| Formula | Symmetry | Theory | Result |
|---|---|---|---|
| BaCu2In5 | Immm | r²SCAN | mean Bader effective charge Q_B of Ba 1.24 e; mean Bader effective charge Q_B of Cu -0.46 e; mean Bader effective charge Q_B of In -0.06 e |
| Ti4FeCo | P4/mmm | r²SCAN | mean Bader effective charge Q_B of Ti 0.74 e; mean Bader effective charge Q_B of Fe -1.48 e; mean Bader effective charge Q_B of Co -1.48 e |
| monoclinic NbIr | P2₁/m, no. 11 | r²SCAN | mean Bader effective charge Q_B of Nb 1.30 e; mean Bader effective charge Q_B of Ir -1.30 e |
| monoclinic V₆Cr₂Ga | C2/m, no. 12 | r²SCAN | mean Bader effective charge Q_B of V 0.28 e; mean Bader effective charge Q_B of Cr -0.36 e; mean Bader effective charge Q_B of Ga -0.96 e |
| monoclinic LaYb₄O(BO₃)₃ | Cm, no. 8 | r²SCAN | mean Bader effective charge Q_B of La 2.10 e; mean Bader effective charge Q_B of Yb 1.67 e; mean Bader effective charge Q_B of B 2.38 e; mean Bader effective charge Q_B of O -1.60 e |
| Mg4Zr | I4/mmm | r²SCAN | mean Bader effective charge Q_B of Mg 0.37 e; mean Bader effective charge Q_B of Zr -1.50 e |
| orthorhombic NaNbO(SeO₃)₂ | Cmc2₁, no. 36 | r²SCAN+rVV10 | mean Bader effective charge Q_B of Na 0.90 e; mean Bader effective charge Q_B of Nb 2.90 e; mean Bader effective charge Q_B of Se 2.14 e; mean Bader effective charge Q_B of O -1.16 e |
| hexagonal BaMg₆In₄ | P6̄m2, no. 187 | r²SCAN | mean Bader effective charge Q_B of Ba 1.19 e; mean Bader effective charge Q_B of Mg 1.36 e; mean Bader effective charge Q_B of In -2.34 e |
| orthorhombic Ca₃Al₂Sn₂ | Immm, no. 71 | r²SCAN | mean Bader effective charge Q_B of Ca 1.38 e; mean Bader effective charge Q_B of Sn -2.20 e |
| FeNi12Sn3 | P4/mmm | r²SCAN | mean Bader effective charge Q_B of Fe 0.54 e; mean Bader effective charge Q_B of Ni -0.19 e; mean Bader effective charge Q_B of Sn 0.57 e |
| orthorhombic CsPtWO₆ | Imma, no. 74 | r²SCAN | mean Bader effective charge Q_B of Cs 0.92 e; mean Bader effective charge Q_B of Pt 1.94 e; mean Bader effective charge Q_B of W 3.17 e; mean Bader effective charge Q_B of O -1.00 e |
| orthorhombic RuB (ruthenium monoboride) | Immm, no. 71 | r²SCAN | mean Bader effective charge Q_B of Ru 0.09 e; mean Bader effective charge Q_B of B -0.09 e |